Computed values

1. C22H12Te4 (P-1): LDA formation energy from the elements 0.19 eV per atom
2. Tl$_2$SrP$_2$ (P6$_3$/mmc): PBEsol formation energy from the elements -0.37 eV per atom
3. Ti$_3$Zr$_2$Si$_4$ (P2$_1$/c): r2SCAN formation energy from the elements -0.96 eV per atom
4. PtNb2Te6 (C2/m): PET-MAD-S 1.6 (machine-learned potential) (remark: doubtful: it includes the strain energy of another functional's geometry) formation energy from the elements -0.50 eV per atom